First-principles data

Q: What does PBEsol give for TaSi2C3 (space group I-4m2, #119)?
A: The C33 is 318.9 GPa, the C44 is 79.91 GPa, the isotropically averaged Drude plasma energy is 3.533 eV, the ωp (basal plane) is 4.000 eV, the c-axis unscreened plasma energy is 2.332 eV and the ρ0λ averaged over transport directions is 16.37 10⁻¹⁶ Ω m².

Q: What does r2SCAN+rVV10 give for PtSO4 (space group Ibam)?
A: The monolayer electron affinity χ is 5.45 eV, the layer height h from lowest to highest nucleus is 1.82 Å, the interlayer spacing in the crystal is 4.14 Å and the nearest atom-pair distance across the interlayer gap is 2.89 Å.

Q: What does rVV10 give for V2FeS6 (space group C2/m, #12)?
A: The E_f is -0.81 eV atom⁻¹.

Q: What does r2SCAN give for AuNiZr4 (space group P4/mcc, #124)?
A: The unscreened free-carrier plasma energy ħω_p is 2.49 eV, the minimum unscreened ħω_p over polarizations is 2.26 eV, the energy of the lowest plasmon mode is 15.62 eV, the plasmonic figure of merit −ε′/ε″ at 633 nm is 0.49, the total solar absorptance of an opaque surface is 34 % and the fraction of daylight transmitted by a 10-nm-thick film is 26 %.

Q: What does r2SCAN with HSE06 band edges give for Ni on the Zn site in ZnCu2SiTeS3 (space group Cm, #8) (optimal growth conditions for forming the defect) (remark: further charges may be stable)?
A: The defect formation energy E^f for a mid-gap Fermi level is 0.77 eV.

Q: What does r2SCAN+U give for WYBa2O6 (space group C2/m, #12)?
A: The W-site Vzz is 8.78 ×10²¹ V/m² and the asymmetry parameter of the electric field gradient at W is 0.12.

Task: estimate the PBEsol result for AuNaS2 (space group P4/mbm, #127).
Answer: reciprocal of the direction-averaged inverse hole effective mass 0.914 m_0, C11 37.92 GPa, C12 25.89 GPa, C13 14.03 GPa and C33 121.9 GPa

Q: What does r2SCAN with HSE06 band edges give for a missing P atom in ordered AlAs0.5P0.5 (space group P-4m2, #115) (optimal growth conditions for forming the defect) (remark: further charges may be stable)?
A: The energy of formation for net charge +3 with the electron chemical potential at the VBM is 1.02 eV, the energy of formation for net charge +2 with the electron chemical potential at the VBM is 1.41 eV, the energy of formation for net charge +1 with the electron chemical potential at the VBM is 1.73 eV, the energy of formation for net charge 0 with the electron chemical potential at the VBM is 3.24 eV and the energy of formation for net charge -1 with the electron chemical potential at the VBM is 4.85 eV.

Q: What does HSE06 + spin-orbit coupling give for the SiGe (Ge content 15.625%)/Ge heterojunction, strained to Ge (110)?
A: The CBO (Ge − Si0.84375Ge0.15625) is 0.363 eV, the VBO (Si0.84375Ge0.15625 − Ge) is -0.476 eV, the calculated Eg(Si0.84375Ge0.15625) is 0.830 eV and the calculated Eg(Ge) is 0.716 eV.

Q: What does r2SCAN give for AmSiF7 (space group P2_1, #4)?
A: The depth of the opposite-spin VBM below the overall VBM is 3.24 eV and the spin splitting between the conduction band edges is 2.61 eV.

Q: What does r2SCAN+rVV10 give for Sn2CsBr5 (space group I4/mcm, #140)?
A: The dNN(Sn–Br) is 2.75 Å and the dNN(Cs–Br) is 3.66 Å.

Q: What does r2SCAN give for GdBaCl5 (space group C2/c, #15)?
A: The D_calc is 4.28 g/cm³, the E_hull (compound itself excluded from the hull) is 1 meV atom⁻¹ and the E_coh is 4.54 eV atom⁻¹.

Q: What does HSE06 + spin-orbit coupling give for n-type carriers in indium gallium zinc oxide (space group R3m, #160)?
A: The peak τ-scaled power factor σS²/τ at 300 K is 2.1 ×10¹⁰ W/(m K² s), the peak τ-scaled power factor σS²/τ at 600 K is 5.7 ×10¹⁰ W/(m K² s) and the peak τ-scaled power factor σS²/τ at 900 K is 10 ×10¹⁰ W/(m K² s).

Q: What does HSE06+D3 give for a sheet of Ga2Te5 (space group Cmc21) (2 layers)?
A: The cleaving energy is 0.23 J m-2.

Task: estimate the r2SCAN result for Ag3Y3La2 (space group Immm, #71).
Answer: DOS at EF 1.17 per eV per atom

Task: estimate the r2SCAN result for BiZn2Rh5La2 (space group P4/mbm, #127).
Answer: plasma frequency ωp 3.42 eV, root mean square (RMS) electron velocity on the Fermi surface 4.76 ×10⁵ m/s, product of resistivity and mean free path 21.1 ×10⁻¹⁶ Ω m², minimum plasma frequency 2.75 eV, maximum plasma energy ħω_p 4.46 eV and electrical resistivity times electron mean free path (ρ·λ) for transport along the best axis 13.2 ×10⁻¹⁶ Ω m²

Task: estimate the r2SCAN+rVV10 result for Fm-3m TiC(100) on R-3m La2GeI2(0001).
Answer: shortest interatomic distance across the interface 3.34 Å and dipole potential step across the interface 0.0923 eV

Task: estimate the r2SCAN+rVV10 result for InSc2Te4 (space group Cmcm, #63).
Answer: DOS at EF 0.18 per eV per atom

Q: What does PBEsol give for Cu2Cr4CN (space group Pmm2, #25)?
A: The highest zone-center phonon frequency of the computed cell is 732.7 cm^-1.

Task: estimate the r2SCAN result for Ru5MgSc4 (space group P4/mmm, #123).
Answer: dNN(Mg–Ru) 2.73 Å and dNN(Sc–Ru) 2.74 Å

Task: estimate the HSE06 result for RbTlSc2S4 (space group P-6m2).
Answer: E_f -1.71 eV atom⁻¹

Q: What does r2SCAN+U give for IrGaFeO6 (space group P-31c, #163)?
A: The Pugh ratio (K/G) is 2.10, the P-wave velocity VP is 6.50 km/s, the shear sound velocity is 3.51 km/s, the Debye-averaged speed of sound is 3.92 km/s, the Debye temp. is 535 K and the minimal lattice thermal conductivity (k_min) is 1.6 W/m-K.

Q: What does r2SCAN give for Co5La2B4 (space group Fmmm, #69)?
A: The logarithmic derivative of the magnetic moment with respect to volume is 4.50.

Q: What does TPSS give for RuB2 (space group Pmmn) (-0.5% biaxial strain in the (010) plane)?
A: The density of states N(E) averaged over approximately EF ± 0.2 eV is 0.199 states/eV per atom.